First-principles data

TaFeP (Pnma) by r²SCAN -> plasma frequency 1.88 eV, rms Fermi velocity 2.70 ×10⁵ m/s, resistivity times mean free path 38.5 ×10⁻¹⁶ Ω m², lowest plasma frequency 1.65 eV, highest plasma frequency 2.12 eV, resistivity times mean free path along best axis 30.9 ×10⁻¹⁶ Ω m²
Sc<sub>5</sub>Cu<sub>2</sub>Te (I4/mcm) by r²SCAN -> plasma frequency 1.52 eV, rms Fermi velocity 2.28 ×10⁵ m/s, resistivity times mean free path 52.8 ×10⁻¹⁶ Ω m², lowest plasma frequency 1.02 eV, highest plasma frequency 2.21 eV, resistivity times mean free path along best axis 27.2 ×10⁻¹⁶ Ω m²
Pd<sub>4</sub>Cu<sub>2</sub>Au<sub>3</sub> (C2/m) by r²SCAN -> plasma frequency 5.57 eV, rms Fermi velocity 6.76 ×10⁵ m/s, resistivity times mean free path 11.5 ×10⁻¹⁶ Ω m², lowest plasma frequency 4.84 eV, highest plasma frequency 6.06 eV, resistivity times mean free path along best axis 9.26 ×10⁻¹⁶ Ω m²
F6 Hg3 U1 (P-31m) by r²SCAN+rVV10 -> plasma frequency 5.63 eV, rms Fermi velocity 16.2 ×10⁵ m/s, resistivity times mean free path 25.1 ×10⁻¹⁶ Ω m², lowest plasma frequency 0.05 eV, highest plasma frequency 6.90 eV, resistivity times mean free path along best axis 16.7 ×10⁻¹⁶ Ω m²
Mg<sub>6</sub>Ag<sub>10</sub>Zn (P-31m) by r²SCAN -> plasma frequency 6.78 eV, rms Fermi velocity 10.1 ×10⁵ m/s, resistivity times mean free path 11.6 ×10⁻¹⁶ Ω m², lowest plasma frequency 6.77 eV, highest plasma frequency 6.78 eV, resistivity times mean free path along best axis 11.4 ×10⁻¹⁶ Ω m²
YPd4Au8 (I4/mmm) by r²SCAN -> plasma frequency 4.61 eV, rms Fermi velocity 6.87 ×10⁵ m/s, resistivity times mean free path 16.8 ×10⁻¹⁶ Ω m², lowest plasma frequency 4.12 eV, highest plasma frequency 4.83 eV, resistivity times mean free path along best axis 15.5 ×10⁻¹⁶ Ω m²
Sc<sub>2</sub>Hf<sub>2</sub>Zr (R-3m) by r²SCAN -> plasma frequency 2.96 eV, rms Fermi velocity 2.52 ×10⁵ m/s, resistivity times mean free path 15.2 ×10⁻¹⁶ Ω m², lowest plasma frequency 1.94 eV, highest plasma frequency 3.35 eV, resistivity times mean free path along best axis 12.1 ×10⁻¹⁶ Ω m²
Ca3Cu2Ga9 (Immm) by r²SCAN -> plasma frequency 3.64 eV, rms Fermi velocity 7.00 ×10⁵ m/s, resistivity times mean free path 27.6 ×10⁻¹⁶ Ω m², lowest plasma frequency 2.81 eV, highest plasma frequency 4.44 eV, resistivity times mean free path along best axis 19.2 ×10⁻¹⁶ Ω m²
MgFeRhIr (F-43m) by r²SCAN -> plasma frequency 5.24 eV, rms Fermi velocity 6.45 ×10⁵ m/s, resistivity times mean free path 12.4 ×10⁻¹⁶ Ω m², spin polarisation of current 69 %
Cu<sub>4</sub>Zn (I4/m) by r²SCAN -> plasma frequency 9.34 eV, rms Fermi velocity 12.0 ×10⁵ m/s, resistivity times mean free path 6.81 ×10⁻¹⁶ Ω m², lowest plasma frequency 9.31 eV, highest plasma frequency 9.35 eV, resistivity times mean free path along best axis 6.80 ×10⁻¹⁶ Ω m²
Ba2RhAg2 (C2/m) by r²SCAN -> plasma frequency 2.68 eV, rms Fermi velocity 4.11 ×10⁵ m/s, resistivity times mean free path 29.9 ×10⁻¹⁶ Ω m², lowest plasma frequency 2.29 eV, highest plasma frequency 3.32 eV, resistivity times mean free path along best axis 20.5 ×10⁻¹⁶ Ω m²
Ni<sub>4</sub>Si (I4/m) by r²SCAN -> plasma frequency 4.49 eV, rms Fermi velocity 3.06 ×10⁵ m/s, resistivity times mean free path 8.15 ×10⁻¹⁶ Ω m², lowest plasma frequency 4.14 eV, highest plasma frequency 4.65 eV, resistivity times mean free path along best axis 7.85 ×10⁻¹⁶ Ω m²
HfCrAl6 (P4/mmm) by r²SCAN -> plasma frequency 4.62 eV, rms Fermi velocity 7.02 ×10⁵ m/s, resistivity times mean free path 18.4 ×10⁻¹⁶ Ω m², lowest plasma frequency 4.48 eV, highest plasma frequency 4.68 eV, resistivity times mean free path along best axis 18.2 ×10⁻¹⁶ Ω m²
TaNb<sub>12</sub>In<sub>3</sub> (Pmmm) by r²SCAN -> plasma frequency 2.82 eV, rms Fermi velocity 2.31 ×10⁵ m/s, resistivity times mean free path 15.8 ×10⁻¹⁶ Ω m², lowest plasma frequency 2.69 eV, highest plasma frequency 2.92 eV, resistivity times mean free path along best axis 14.7 ×10⁻¹⁶ Ω m²
La<sub>4</sub>AsTeSe<sub>2</sub> (P2/m) by r²SCAN+rVV10 -> plasma frequency 3.47 eV, rms Fermi velocity 5.48 ×10⁵ m/s, resistivity times mean free path 23.5 ×10⁻¹⁶ Ω m², lowest plasma frequency 3.05 eV, highest plasma frequency 3.70 eV, resistivity times mean free path along best axis 21.3 ×10⁻¹⁶ Ω m²
Fe<sub>2</sub>CoB<sub>2</sub> (Immm) by r²SCAN -> plasma frequency 5.19 eV, rms Fermi velocity 3.58 ×10⁵ m/s, resistivity times mean free path 7.85 ×10⁻¹⁶ Ω m², lowest plasma frequency 4.47 eV, highest plasma frequency 5.83 eV, resistivity times mean free path along best axis 6.23 ×10⁻¹⁶ Ω m²
Y<sub>3</sub>AsS<sub>2</sub> (Immm) by r²SCAN -> plasma frequency 5.51 eV, rms Fermi velocity 8.37 ×10⁵ m/s, resistivity times mean free path 14.0 ×10⁻¹⁶ Ω m², lowest plasma frequency 5.26 eV, highest plasma frequency 5.81 eV, resistivity times mean free path along best axis 13.2 ×10⁻¹⁶ Ω m²
Ba2Ge2Bi (Cmmm) by r²SCAN+rVV10 -> plasma frequency 3.12 eV, rms Fermi velocity 5.22 ×10⁵ m/s, resistivity times mean free path 30.0 ×10⁻¹⁶ Ω m², lowest plasma frequency 2.86 eV, highest plasma frequency 3.28 eV, resistivity times mean free path along best axis 23.4 ×10⁻¹⁶ Ω m²
Nb<sub>5</sub>VW<sub>4</sub> (P4/mmm) by r²SCAN -> plasma frequency 5.36 eV, rms Fermi velocity 4.87 ×10⁵ m/s, resistivity times mean free path 9.29 ×10⁻¹⁶ Ω m², lowest plasma frequency 4.20 eV, highest plasma frequency 5.86 eV, resistivity times mean free path along best axis 7.77 ×10⁻¹⁶ Ω m²
Fe<sub>2</sub>AuO (Ima2) by r²SCAN -> plasma frequency 1.89 eV, rms Fermi velocity 2.36 ×10⁵ m/s, resistivity times mean free path 40.4 ×10⁻¹⁶ Ω m², lowest plasma frequency 1.81 eV, highest plasma frequency 2.01 eV, resistivity times mean free path along best axis 36.9 ×10⁻¹⁶ Ω m²
Sc<sub>3</sub>AsS<sub>2</sub> (P-3m1) by r²SCAN -> plasma frequency 4.92 eV, rms Fermi velocity 6.11 ×10⁵ m/s, resistivity times mean free path 13.2 ×10⁻¹⁶ Ω m², lowest plasma frequency 4.60 eV, highest plasma frequency 5.07 eV, resistivity times mean free path along best axis 12.4 ×10⁻¹⁶ Ω m²
Ba<sub>4</sub>SrNb<sub>3</sub>O<sub>12</sub> (Im-3m) by r²SCAN -> plasma frequency 1.57 eV, rms Fermi velocity 2.34 ×10⁵ m/s, resistivity times mean free path 48.0 ×10⁻¹⁶ Ω m², spin polarisation of current 90 %
Ti<sub>5</sub>C<sub>4</sub>O (R-3m) by r²SCAN -> plasma frequency 3.76 eV, rms Fermi velocity 3.52 ×10⁵ m/s, resistivity times mean free path 13.2 ×10⁻¹⁶ Ω m², lowest plasma frequency 3.53 eV, highest plasma frequency 4.20 eV, resistivity times mean free path along best axis 9.71 ×10⁻¹⁶ Ω m²
Y<sub>2</sub>Pt<sub>9</sub>Sn (P4/mmm) by r²SCAN -> plasma frequency 3.49 eV, rms Fermi velocity 3.79 ×10⁵ m/s, resistivity times mean free path 17.7 ×10⁻¹⁶ Ω m², lowest plasma frequency 3.17 eV, highest plasma frequency 3.64 eV, resistivity times mean free path along best axis 16.2 ×10⁻¹⁶ Ω m²